compound, space group, functional, energy above hull [meV/atom], cohesive energy [eV/atom], states at Fermi level [per eV per atom], unenhanced Sommerfeld coefficient [mJ/(mol K²)], density [g/cm³]
cubic CaLa3Ru, Pm-3m, r2SCAN meta-GGA, 37, 4.21, 0.80, 9.40, 5.12